Computed values

tetragonal palladium monosulfide by r2SCAN + SOC (remark: The undoped crystal's own electrons and holes change the coefficient by 10 μV/K or more up to 10¹⁹ per cm³ at 300 K, up to 10²⁰ at 600 K and up to 10²¹ at 900 K, and the second set's often at heavier doping and lower temperature too. Those values, of which some even have their sign reversed, hang on the gap, and on giving electrons and holes the same relaxation time. r2SCAN usually makes a gap too narrow. HSE06 gives these bands a gap of 0.87 eV) -> S_undoped(300 K) -143 μV K⁻¹, S_undoped(600 K) -104 μV K⁻¹, S_undoped(900 K) -102 μV K⁻¹
rhombohedral Hf3 S8 Zr1 (space group R3̄m, #166) by r2SCAN + SOC (remark: The undoped crystal's own electrons and holes change the coefficient by 10 μV/K or more up to 10¹⁸ per cm³ at 900 K, and the second set's often at heavier doping and lower temperature too. Those values hang on the gap, and on giving electrons and holes the same relaxation time. r2SCAN usually makes a gap too narrow. HSE06 gives these bands a gap of 1.69 eV) -> undoped thermopower at 600 K with ∇T along a -593 μV K⁻¹, undoped thermopower at 900 K with ∇T along a -350 μV K⁻¹, intrinsic c-axis thermopower at 600 K 388 μV K⁻¹, intrinsic c-axis thermopower at 900 K 246 μV K⁻¹
orthorhombic Ag2 S2 Sn1 Te1 (space group Imm2, #44) by HSE06 + SOC -> S_undoped(600 K) -434 μV K⁻¹, S_undoped(900 K) -306 μV K⁻¹
ZnTe (space group Cmcm) by r2SCAN + SOC (remark: The undoped crystal's own electrons and holes change the coefficient by 10 μV/K or more up to 10²¹ per cm³ at 300 K, up to 10²¹ at 600 K and up to 10²¹ at 900 K, and the second set's often at heavier doping and lower temperature too. Those values hang on the overlap, and on giving electrons and holes the same relaxation time. r2SCAN can close a real gap) -> undoped thermopower at 300 K with ∇T along a 10 μV K⁻¹, undoped thermopower at 600 K with ∇T along a 20 μV K⁻¹, undoped thermopower at 900 K with ∇T along a 26 μV K⁻¹, Seebeck coefficient Sb of the undoped material at 300 K -4 μV K⁻¹, Seebeck coefficient Sb of the undoped material at 600 K -8 μV K⁻¹, Seebeck coefficient Sb of the undoped material at 900 K -12 μV K⁻¹
trigonal Cd3 S1 Te2 (space group P3m1, #156) by r2SCAN + SOC (remark: The undoped crystal's own electrons and holes change the coefficient by 10 μV/K or more up to 10¹⁸ per cm³ at 600 K and up to 10¹⁹ at 900 K, and the second set's often at heavier doping and lower temperature too. Those values, of which some even have their sign reversed, hang on the gap, and on giving electrons and holes the same relaxation time. r2SCAN usually makes a gap too narrow. HSE06 gives these bands a gap of 0.70 eV) -> undoped thermopower at 300 K with ∇T along a -108 μV K⁻¹, undoped thermopower at 600 K with ∇T along a -74 μV K⁻¹, undoped thermopower at 900 K with ∇T along a -63 μV K⁻¹, intrinsic c-axis thermopower at 300 K -649 μV K⁻¹, intrinsic c-axis thermopower at 600 K -391 μV K⁻¹, intrinsic c-axis thermopower at 900 K -305 μV K⁻¹
In7GaP8 (space group F-43m) by HSE06 + SOC -> S_undoped(900 K) -446 μV K⁻¹
orthorhombic N1 Nb1 O3 Sr2 (space group Cmcm, #63) by r2SCAN + SOC (remark: The undoped crystal's own electrons and holes change the coefficient by 10 μV/K or more up to 10¹⁸ per cm³ at 900 K, and the second set's often at heavier doping and lower temperature too. Those values hang on the gap, and on giving electrons and holes the same relaxation time. r2SCAN usually makes a gap too narrow. HSE06 gives these bands a gap of 1.52 eV) -> undoped thermopower at 600 K with ∇T along a -738 μV K⁻¹, undoped thermopower at 900 K with ∇T along a -513 μV K⁻¹, Seebeck coefficient Sb of the undoped material at 600 K -401 μV K⁻¹, Seebeck coefficient Sb of the undoped material at 900 K -297 μV K⁻¹, intrinsic c-axis thermopower at 600 K -150 μV K⁻¹, intrinsic c-axis thermopower at 900 K -115 μV K⁻¹
orthorhombic As1 S3 Sc1 (space group Pnma, #62) by r2SCAN + SOC (remark: The undoped crystal's own electrons and holes change the coefficient by 10 μV/K or more up to 10¹⁸ per cm³ at 900 K, and the second set's often at heavier doping and lower temperature too. Those values hang on the gap, and on giving electrons and holes the same relaxation time. r2SCAN usually makes a gap too narrow. HSE06 gives these bands a gap of 1.58 eV) -> S_undoped(600 K) -487 μV K⁻¹, S_undoped(900 K) -380 μV K⁻¹